Simulation summary

Crystal	Space group	Functional	Result
Sc4SnSiC2	P-6m2	r²SCAN	plasma frequency 4.81 eV; root-mean-square Fermi velocity 8.79 ×10⁵ m/s; λ × ρ_0 20.2 ×10⁻¹⁶ Ω m²; smallest intraband plasma frequency 0.49 eV; ħω_p (max) 5.88 eV; electrical resistivity times electron mean free path (ρ·λ) for transport along the best axis 13.5 ×10⁻¹⁶ Ω m²
Mn2RuZnN	No. 123	r²SCAN	V_zz at the Mn nucleus -8.27 ×10²¹ V/m²; EFG asymmetry parameter η at the Mn site 0.56; magnitude of the Mn quadrupole coupling constant 66.0 MHz; highest-frequency Mn NQR line 18.8 MHz; V_zz at the Ru nucleus -3.92 ×10²¹ V/m²; EFG asymmetry parameter η at the Ru site 0.00
C10H22Cl4Cu2N2	No. 14	r2SCAN+rVV10	conduction-band density-of-states effective mass 1.9 m_e; N_c at 300 K 6.6e+19 cm^-3; E_CB2 − E_CB1 0.01 eV; valence-band hole effective mass 14 m_e; valence-band density-of-states effective mass 13 m_e; N_V (300 K) 1.2e+21 cm^-3
C12H21NO2	No. 9	r2SCAN+rVV10	conduction-band density-of-states effective mass 2.9 m_e; N_c at 300 K 1.3e+20 cm^-3; E_CB2 − E_CB1 0.13 eV; valence-band hole effective mass 8.6 m_e; valence-band density-of-states effective mass 10 m_e; N_V (300 K) 8e+20 cm^-3